First-principles data

We ran PBE0 on a vacancy of La next to interstitial H in hexagonal La2O3 (P-3m1) (remark: the host may rearrange around v_La–H_i(0); the host may rearrange around v_La(-1)) and found that its binding energy of the complex (positive = bound) for V_{La}′ + H_{i}^{•} ⇌ (V_{La}-H_{i})^{×} is 1.20 eV. We ran r²SCAN+rVV10 on P1 S4 Sr1 Tl1 (Pnma) and found that its √⟨u_a²⟩ of Tl at 298 K is 0.182 Å, its rms displacement of Tl along the b axis at 298 K is 0.191 Å, its r.m.s. amplitude of thermal vibration of Tl along the c-axis at T = 298 K is 0.151 Å, its √⟨u_a²⟩ of Sr at 298 K is 0.132 Å, its rms displacement of Sr along the b axis at 298 K is 0.158 Å and its r.m.s. amplitude of thermal vibration of Sr along the c-axis at T = 298 K is 0.122 Å. When RbFeS2 (Immm) is calculated with r²SCAN+rVV10, the net magnetization is 0.0 Bohr magnetons per atom. We ran r²SCAN on Ag2 Ge1 Mn1 S4 (Pna2_1) and found that its electron effective mass for density of states calculations is 0.29 m0, its 300 K effective density of conduction-band states N_C is 3.9e+18 per cm³, its splitting between the lowest CB and the next like-spin CB is 0.38 eV, its hole eff. mass is 1.5 m0, its m*_DOS,h is 2.0 m0 and its hole effective density of states (Nv) at 300 K is 7.1e+19 per cm³. We ran HSEsol on Ca1 F6 In1 V1 (P312) ([0001] axis strained uniaxially by -1.5%) and found that its softest optical mode frequency at q = 0 (negative if unstable) is 54.14 cm-1. We ran HSE on Eu_{Al} in Al40O60 glass (at.%) (remark: this method missed its lab check; a learned potential made the glass; only 2 of 6 sites gave a value) and found that its standard deviation of the site distribution of vertical levels for the +1 to 0 transition, referenced to the valence band top is 0.36 eV. When (Ta2O5)0.702(HfO2)0.246(Al2O3)0.053 glass is calculated with r²SCAN+rVV10 (remark: a learned potential made the glass), the average Al Born effective charge Z* is 3.27 e, the average Hf Born effective charge Z* is 5.32 e, the average O Born effective charge Z* is -2.37 e and the average Ta Born effective charge Z* is 5.88 e. When holes in F11 Na1 Zn1 Zr2 (C2/m) is calculated with r²SCAN+SOC, the thermopower S with 1e+18 carriers/cm³ at 300 K is 736 μV/K, the thermopower S with 1e+19 carriers/cm³ at 300 K is 538 μV/K, the thermopower S with 1e+20 carriers/cm³ at 300 K is 339 μV/K and the thermopower S with 1e+21 carriers/cm³ at 300 K is 139 μV/K. We ran HSE on Ge1 Ti1 (Pnma) and found that its mean atomic volume is 16 A^3/atom. When holes in barium monoaluminate (Ama2) is calculated with r²SCAN+SOC, the thermopower S with 1e+18 carriers/cm³ at 300 K is 595 μV/K, the thermopower S with 1e+19 carriers/cm³ at 300 K is 397 μV/K, the thermopower S with 1e+20 carriers/cm³ at 300 K is 210 μV/K and the thermopower S with 1e+21 carriers/cm³ at 300 K is 88 μV/K. We ran RPBE on the Sb1 Sc3 Te3(100) surface (I4_132) and found that its nitrogen adsorption energy calculated with the RPBE functional is -0.10 eV. We ran r²SCAN on Au4 Ca1 Y2 Zn1 (R-3m) and found that its color coordinate L* is 79, its CIE a* is 2, its b* is 5 and its colour coordinate C* (CIELAB) is 5. We ran r²SCAN on Cu2 Fe1 Ga1 O4 (P-6m2) and found that its mean atomic volume is 11 A^3/atom. We ran r²SCAN+U on Al1 Co1 Mg30 O32 (P4/mmm) and found that its valence band edge splitting ΔE_v between spin channels is 0.78 eV and its opposite-spin CBM relative to the overall CBM is 0.02 eV. When Ba1 Ga1 O1 Sr2 (P4/mmm) is calculated with r²SCAN+rVV10, the density ρ is 4.69 g cm⁻³. We ran r²SCAN+D3(BJ) on Hf2Se5S (Pm) and found that its mean atomic volume is 23 A^3/atom.